Simulation summary

When LaHS2 (space group P21/m) is calculated with DFT-LDA (remark: doubtful), the hole mass (harmonic mean over directions) is 0.746 m_e.

We ran rev-vdW-DF2 on S8O (space group Pca2_1) (at 8 GPa) and found that its hole mass (harmonic mean over directions) is 1.128 m_e.